First-principles data

orthorhombic CaLa₄P₅ in Immm | r²SCAN+rVV10 | G: 33.9 GPa | modulus of elasticity in tension: 87.7 GPa | Poisson's ratio ν: 0.29 | volumetric mass density: 4.58 g/cc | inverse volume compressibility: 71.0 GPa | universal anisotropy index (5G_V/GR + KV/KR − 6): 0.85
cubic YZrFe₄ in F4̄3m | r²SCAN + spin-orbit coupling | Y orbital magnetic moment (spin quantization axis along a): -0.004 Bohr magnetons | Zr orbital magnetic moment (spin quantization axis along a): -0.019 Bohr magnetons | Fe orbital magnetic moment (spin quantization axis along a): 0.039 Bohr magnetons
hexagonal Ca₃AgAl₃Ge₂ in P6̄2m | r²SCAN with the coupling to phonons | r2SCAN electronic specific heat coefficient γ, including any spin-orbit correction: 3.85 mJ/(mol K²)
LaCo4Sb12 in Im-3 | r2SCAN meta-GGA | ηQ(Sb): 0.55 | unsigned quadrupole coupling constant (QCC) of Sb: 182 MHz | highest Sb NQR frequency: 51.9 MHz
MnCoNi2 in Pmmm, +0.75% biaxial strain in the (001) plane | MEAM (force field) | energy difference ΔE with respect to the unstrained lattice: 1.256 meV per atom | mean in-plane normal stress in the tension-positive convention: 2.363 GPa
monoclinic La₂CuSn₂ in C2/m | r2SCAN meta-GGA | lanthanum 5d density of states at the Fermi energy per eV per lanthanum atom: 0.51 | lanthanum 4f density of states at the Fermi energy per eV per lanthanum atom: 0.056 | copper 3d density of states at the Fermi energy per eV per copper atom: 0.057 | tin 5s density of states at the Fermi energy per eV per tin atom: 0.015 | tin 5p density of states at the Fermi energy per eV per tin atom: 0.19
orthorhombic V₂P in Amm2, (021) surface | r2SCAN meta-GGA | surface energy per unit area: 2.17 J/m^2
Cmcm BaPd(010)/P6̄m2 GaSe(0001) interface | r²SCAN+rVV10 | minimum atom–atom distance between film and substrate: 3.39 Å | interface dipole: -1.52 eV
YbAgBi in P63mc | r²SCAN + spin-orbit coupling (remark: The undoped crystal's own electrons and holes change the coefficient by 10 μV/K or more up to 10²¹ per cm³ at 300 K, up to 10²¹ at 600 K and up to 10²¹ at 900 K, and the second set's often at heavier doping and lower temperature too. Those values, of which some even have their sign reversed, hang on the overlap, and on giving electrons and holes the same relaxation time. r2SCAN can close a real gap) | undoped Seebeck coefficient at 300 K: -58 μV/K | undoped Seebeck coefficient at 600 K: -77 μV/K | undoped Seebeck coefficient at 900 K: -83 μV/K
cubic GaCr₄Se₈ in F4̄3m | r2SCAN meta-GGA | volumetric mass density: 5.35 g/cc
hexagonal Ga(IO₃)₃ in P6₃ | r2SCAN meta-GGA | electron Fröhlich coupling constant: 1.99 | polaron binding energy E_pol (electron): 120 meV | electron polaron effective mass: 1.3 m₀ | average energy of the polar longitudinal-optic modes: 59 meV
tetragonal NiPt₅Fe₂ in I4/mmm | r²SCAN+rVV10 | cell volume per atom: 14.0 Å³/atom